DFT results

1. Sr2Cu2TeSF2 in P4mm: r2SCAN (remark: signs depend on the cell's orientation) piezoelectric stress coefficient (e15) 0.05 C/m², piezoelectric stress coefficient (e31) 0.06 C/m², piezoelectric stress coefficient (e33) 0.12 C/m²
2. Bi14O16(SeO4)5 in C2: r2SCAN (remark: signs depend on the cell's orientation) piezoelectric stress coefficient (e14) 0.05 C/m², piezoelectric stress coefficient (e16) 0.21 C/m², piezoelectric stress coefficient (e21) -0.05 C/m², piezoelectric stress coefficient (e22) 0.70 C/m², piezoelectric stress coefficient (e23) -0.01 C/m², piezoelectric stress coefficient (e25) 0.16 C/m²
3. hafnium zirconium oxide Hf3ZrO8 in P1: r2SCAN (remark: signs depend on the cell's orientation) piezoelectric stress coefficient (e31) -0.02 C/m², piezoelectric stress coefficient (e32) -0.05 C/m², piezoelectric stress coefficient (e33) -0.03 C/m², piezoelectric stress coefficient (e34) -0.29 C/m², piezoelectric stress coefficient (e35) 0.01 C/m², piezoelectric stress coefficient (e36) 0.02 C/m²
4. BPS4 (boron thiophosphate) in I222: r2SCAN+rVV10 and r2SCAN (remark: signs depend on the cell's orientation) piezoelectric stress coefficient (e14) -0.03 C/m², piezoelectric stress coefficient (e25) 0.02 C/m², piezoelectric stress coefficient (e36) 0.02 C/m²
5. orthorhombic lithium hexafluoroferrate(III): r2SCAN+U and HSE06 (remark: signs depend on the cell's orientation) piezoelectric stress coefficient (e15) 0.02 C/m², piezoelectric stress coefficient (e24) -0.18 C/m², piezoelectric stress coefficient (e31) -0.08 C/m², piezoelectric stress coefficient (e32) -0.12 C/m², piezoelectric stress coefficient (e33) -0.03 C/m²
6. MnSc2Se2S2 in Cm: r2SCAN and PBEsol+U (remark: signs depend on the cell's orientation) piezoelectric stress coefficient (e11) 0.08 C/m², piezoelectric stress coefficient (e12) 0.04 C/m², piezoelectric stress coefficient (e13) -0.14 C/m², piezoelectric stress coefficient (e15) -0.05 C/m², piezoelectric stress coefficient (e24) 0.10 C/m², piezoelectric stress coefficient (e26) -0.05 C/m²
7. barium strontium palladium oxide BaSrPdO3 in Imm2: r2SCAN (remark: signs depend on the cell's orientation) piezoelectric stress coefficient (e15) 0.33 C/m², piezoelectric stress coefficient (e24) 0.11 C/m², piezoelectric stress coefficient (e31) -0.12 C/m², piezoelectric stress coefficient (e32) 0.09 C/m², piezoelectric stress coefficient (e33) -0.27 C/m²
8. Al5Sb3Se3 in Pmm2: r2SCAN+rVV10 and r2SCAN (remark: signs depend on the cell's orientation) piezoelectric stress coefficient (e15) -0.17 C/m², piezoelectric stress coefficient (e24) -0.15 C/m², piezoelectric stress coefficient (e31) -0.09 C/m², piezoelectric stress coefficient (e32) 0.01 C/m², piezoelectric stress coefficient (e33) -0.01 C/m²
9. manganese chromium oxide Mn3CrO8 in P63mc: r2SCAN+U and HSE06 (remark: signs depend on the cell's orientation) piezoelectric stress coefficient (e15) -0.60 C/m², piezoelectric stress coefficient (e31) 0.15 C/m², piezoelectric stress coefficient (e33) 0.20 C/m²
10. CaFeOS in P63mc: r2SCAN and HSE06 (remark: signs depend on the cell's orientation) piezoelectric stress coefficient (e15) 0.65 C/m², piezoelectric stress coefficient (e31) 0.37 C/m², piezoelectric stress coefficient (e33) -0.41 C/m²
11. Ag2CuPO4 in P1: r2SCAN (remark: signs depend on the cell's orientation) piezoelectric stress coefficient (e21) 0.43 C/m², piezoelectric stress coefficient (e22) 0.64 C/m², piezoelectric stress coefficient (e23) 0.65 C/m², piezoelectric stress coefficient (e24) 0.16 C/m², piezoelectric stress coefficient (e25) -0.47 C/m², piezoelectric stress coefficient (e26) 0.20 C/m²
12. magnesium indium tin arsenide MgIn2SnAs4 in I-42m: r2SCAN+rVV10 and r2SCAN (remark: signs depend on the cell's orientation) piezoelectric stress coefficient (e14) 0.01 C/m², piezoelectric stress coefficient (e36) 0.00 C/m²